Simulation summary

According to DFT-r2SCAN, a (101)-oriented surface of SbO2 (antimony(III,V) oxide) in C2 has a valence band maximum below the vacuum level of 6.63 eV.
According to r²SCAN+D3(BJ), Rb2Cs2HFBr2 in P2/m (remark: doubtful: it includes the strain energy of another functional's geometry) has an enthalpy of mixing ΔH_mix from the P2/m end members Rb4HFBr2 and Cs4HFBr2 of 16.20 meV per atom.
At the DFT-HSE06 level, hexagonal tungsten carbide in P-6m2 (under uniaxial strain of +3% in the [11-20] direction, other dimensions fixed) shows a DOS within ~0.2 eV of EF of 0.094 states/eV per atom, a strain energy Es of 21.66 meV per atom and a longitudinal stress in uniaxial tension (+) or compression (−) of 21.55 GPa.
At the DFT-r2SCAN level, a dilute Cu solute in TiRu3O8 in Immm (remark: it replaces Ti; with a chemical potential of -7.78 eV for the replaced atom) shows a dissolution energy from the elemental solute of -0.07 eV.